At the PBEsol+DMFT level, Zr2PtNi2 (P4/mbm) shows an electronic specific heat coefficient of 9.445 mJ/(mol K²). According to DFT-r2SCAN, LaNbGe3 (P63/mmc) has a formation energy relative to the convex hull of 0.0 meV atom⁻¹, a cohesive energy (E_coh) of 5.07 eV atom⁻¹, a total density of states (TDOS) at EF of 0.52 per eV per atom, a bare Sommerfeld coefficient of 6.10 mJ/(mol K²) and a density ρ of 7.18 g/cm3. At the PBEsol+DMFT level, CrSi (P213) shows an electronic specific heat coefficient of 9.096 mJ/(mol K²). At the DFT-r2SCAN level, hcp Ti shows an average linear thermal expansion coefficient at 300 K of 7.153 10⁻⁶/K, a Gruneisen gamma at 300 K of 1.098, a Cp at 300 K of 24.09 J/(mol K) and an entropy S at T = 298.15 K of 30.62 J/(mol K). When it is measured, the linear thermal expansion coefficient is 8.4 10⁻⁶/K (hcp, 293 to 313 K), the Grüneisen parameter is 1.18, the heat capacity is 24.9 J/(mol K) (alpha, hexagonal, 288 K, commercially pure) and the standard entropy is 7.2 cal/(mol K) (298 K). At the harmonic phonons (r2SCAN+U, with PBEsol+U's Born charges) level, MnMoO4 (Cmcm) shows an ω_upper/ω_lower of the lowest-lying phonon gap (r2SCAN+U, 1 if none) of 1.75, an E_ZPE (r²SCAN+U) of 68.3 meV atom⁻¹, a r2SCAN+U vibrational entropy S_vib at 298 K of 129.0 J/(mol K) and a r2SCAN+U harmonic constant-volume heat capacity at 298 K of 113.4 J/(mol K). When MnMoO4 (C2/m) is measured, the heat capacity is 124.1 J/(mol K) (298 K). When MnMoO4 (monoclinic, C2/m) is measured, the standard entropy is 136 J/(mol K) (298 K). At the DFT-r2SCAN level, TaNi5Zn2 (I4/mmm) shows a formation energy relative to the convex hull of 0.0 meV atom⁻¹, a cohesive energy (E_coh) of 4.57 eV atom⁻¹, a total density of states (TDOS) at EF of 0.32 per eV per atom, a bare Sommerfeld coefficient of 5.92 mJ/(mol K²), a density ρ of 10.65 g/cm3 and an energy of formation including the spin-orbit interaction of -0.307 eV atom⁻¹. According to DFT-r2SCAN, Sc2AuZn (Pmmn) has a formation energy relative to the convex hull of 0.0 meV atom⁻¹, a cohesive energy (E_coh) of 3.88 eV atom⁻¹, a total density of states (TDOS) at EF of 0.30 per eV per atom, a bare Sommerfeld coefficient of 2.84 mJ/(mol K²), a density ρ of 7.76 g/cm3 and an energy of formation including the spin-orbit interaction of -0.671 eV atom⁻¹. At the PBEsol+DMFT level, Ru6BSi2 (P-62m) shows an electronic specific heat coefficient of 19.998 mJ/(mol K²). According to DFT-r2SCAN, Hf3Ti3NiSb2 (P-62m) has a formation energy relative to the convex hull of 0.0 meV atom⁻¹, a cohesive energy (E_coh) of 5.29 eV atom⁻¹, a total density of states (TDOS) at EF of 0.67 per eV per atom, a bare Sommerfeld coefficient of 14.13 mJ/(mol K²), a density ρ of 9.53 g/cm3 and an energy of formation including the spin-orbit interaction of -0.528 eV atom⁻¹. At the r2SCAN+U level, BaLaBiNiO6 (P1) shows a lattice vibrational entropy at 50 K of 21 J/(mol K), a lattice vibrational entropy at 100 K of 72 J/(mol K), a lattice vibrational entropy at 200 K of 170 J/(mol K), a lattice vibrational entropy at 298 K of 248 J/(mol K), a lattice vibrational entropy at 600 K of 407 J/(mol K) and a lattice vibrational entropy at 1000 K of 530 J/(mol K). According to DFT-r2SCAN, Cm5PS4 (R-3m) has a formation energy relative to the convex hull of 11 meV atom⁻¹, a cohesive energy (E_coh) of 5.48 eV atom⁻¹, a total density of states (TDOS) at EF of 0.44 per eV per atom, a bare Sommerfeld coefficient of 1.24 ×10⁻⁴ k_B/K per atom, a density ρ of 10.2 g/cm3 and a total moment μ_tot of 0.00 μB per formula unit. According to DFT-r2SCAN, CuAg2In2 (C2/c) has a formation energy relative to the convex hull of 81 meV atom⁻¹, a cohesive energy (E_coh) of 2.87 eV atom⁻¹, a total density of states (TDOS) at EF of 0.22 per eV per atom, a bare Sommerfeld coefficient of 2.60 mJ/(mol K²) and a density ρ of 9.04 g/cm3.